DFT results

r²SCAN+rVV10 run on Na2MgZr2Te6 in C2/m finished: ΔHf = -1.07 eV per atom